According to PBEsol, tetragonal OsAl₂B₂ in P4/mbm has an elastic stiffness c33 of 411.7 GPa, an elastic stiffness c44 of 75.66 GPa, a Voigt-Reuss-Hill Poisson ratio ν_VRH of 0.267, a polycrystalline longitudinal elastic wave velocity v_l of 6.939 km s⁻¹, a transverse sound velocity v_t of the polycrystalline aggregate of 3.912 km s⁻¹ and a Debye temperature from elastic constants of 594.4 K.

At the HSE06+SOC level, trigonal Se in P3121 shows an intrinsic Seebeck coefficient at 900 K of -69 uV/K.

At the r2SCAN level, orthorhombic SrMg₂Ga in Cmcm shows a PDOS(E_F) of strontium 4d orbitals per eV per atom of Sr of 0.72, a PDOS(E_F) of gallium 4s orbitals per eV per atom of Ga of 0.021 and a PDOS(E_F) of gallium 4p orbitals per eV per atom of Ga of 0.74.

According to HSE06, orthorhombic Ba₂ErCu₃O₇ in Pmmm (remark: 4f moments left out) has a maximum absolute local magnetic moment on Cu (atomic-sphere integration) of 0.65 μB.

At the r2SCAN level, Ir-193 Mossbauer data on orthorhombic Y₅ZrIr₆ in Immm shows a site-averaged isomer shift δ_IS (rel. to Ir metal) of 1.36 mm/s.

At the r²SCAN+D3(BJ) level, SnS2 in P-6m2 shows an optical transition energy (median) of 5.223 eV.

At the HSE06+SOC level, monoclinic La₃Ge₃Cl₂ in C2/m shows an intrinsic carrier concentration at 300 K of 2.5e+21 cm^-3, an intrinsic carrier concentration at 600 K of 2.5e+21 cm^-3 and an intrinsic carrier concentration at 900 K of 2.5e+21 cm^-3.

At the r2SCAN level, a monoclinic Ba₂LaAg₅S₆(101̄) slab in C2/m (outermost layer Ag, subsurface AgS, from the bulk band edges) shows a surface ionization energy of 4.84 eV.

At the r2SCAN level, orthorhombic FeTeS in Pmn2₁ shows a ΔE_f of -0.20 eV atom⁻¹.

According to HISS, YCd2AsO6 in R3 (remark: without LO-TO splitting) has an ω_max(Γ) of 790 cm⁻¹.

At the r2SCAN level, the (111) surface of Ba3Ga2N4 in Pnna shows a surface ionization energy of 2.01 eV.

According to r2SCAN, orthorhombic Pd₅PtCu₆ in Cmmm has a C_abs/V of a small sphere in water (400–700 nm) of 19 μm²/μm³ and a C_abs/V of a small sphere in water (700–1350 nm) of 5.5 μm²/μm³.

According to r²SCAN with HSE06 band edges, a magnesium substitutional on copper in monoclinic Cu₂ZnSiTe₂S₂ in C2 (in the growth that favours it most) has a formation energy at the VBM for charge state +1 of 0.33 eV, a formation energy at the VBM for charge state 0 of 2.09 eV and a formation energy at the VBM for charge state -1 of 4.07 eV.

At the PBEsol level, cubic W₇Ni in Im3̄m shows a bulk modulus K of 307 GPa.

At the r2SCAN level, orthorhombic Y₂GaSn in Amm2 shows an imaginary dielectric function ε_2 (interband only) at 0.5 eV of 27, an imaginary dielectric function ε_2 (interband only) at 0.75 eV of 23, an imaginary dielectric function ε_2 (interband only) at 1 eV of 16, an imaginary dielectric function ε_2 (interband only) at 1.25 eV of 12, an imaginary dielectric function ε_2 (interband only) at 1.5 eV of 13 and an imaginary dielectric function ε_2 (interband only) at 2 eV of 13.

According to r²SCAN with HSE06 band edges, CuAl on O-terminated diamond(110) (remark: this method failed its lab check) has an n-type Schottky barrier of 3.19 eV and a p-type Schottky barrier of 2.11 eV.

According to GW (G0W0@PBEsol), monoclinic Zn₂SnSeS₃ in Cm has a calculated band-gap energy of 2.61 eV.

At the r²SCAN+rVV10 level, LaCuPI in R-3m shows an energy above the convex hull of 33 meV per atom, an atomisation energy per atom of 4.56 eV atom⁻¹, a density ρ of 5.68 g/cm3 and a spin-orbit-corrected formation energy per atom of -1.212 eV atom⁻¹.

According to r²SCAN+D3(BJ), a chlorine substitutional on sulfur (next to 2 Hf and 1 V) in monoclinic Hf₂ZrVS₈ in P2/m (1 in 16) (remark: doubtful) has a substitution energy of -1.22 eV.

At the r²SCAN shifted to the HSE06 gap level, rhombohedral BaCa₂(PO₄)₂ in R3̄ shows a refractive index extrapolated to infinite wavelength of 1.72, an ε_inf of 2.95, a n(589 nm) of 1.73, an optical birefringence (λ → ∞) of 0.007, an optical anisotropy Δn (589 nm) of 0.007 and an Abbe number of 73.

According to r²SCAN+rVV10, LaPd₃(110) on top of rhombohedral LaAlO₃(112̄0) (remark: this method failed a lab check: work of separation) has a work of separation (WoS) of 1.47 J m-2.

According to r²SCAN+rVV10 with HSE06 band edges, interstitial tellurium in cinnabar-type mercury(II) telluride has a zero-phonon line (ZPL) for hole capture at q = +1 of 0.62 eV and a Franck–Condon shift for hole capture at charge +1 of 0.54 eV.

At the r2SCAN level, monoclinic CuInGa₃ in P2₁/m shows an electric field gradient (EFG) V_zz at copper nuclei of -1.20 ×10²¹ V/m², a Cu quadrupolar asymmetry parameter η_Q of 0.26, an unsigned quadrupole coupling constant (QCC) of Cu of 6.40 MHz, a highest NQR transition frequency for Cu of 3.24 MHz, an electric field gradient (EFG) V_zz at indium nuclei of 7.43 ×10²¹ V/m² and an In quadrupolar asymmetry parameter η_Q of 0.50.

According to r²SCAN and r²SCAN+rVV10, Ba2YInS5 in Cmc21 has an ε_inf of 5.34, an ε_ionic of 7.38, an index of refraction of 2.31, a linear birefringence of 0.063, a reflectivity below the band gap of 0.157 and an optical polarizability of 33.7 Å³ per formula unit.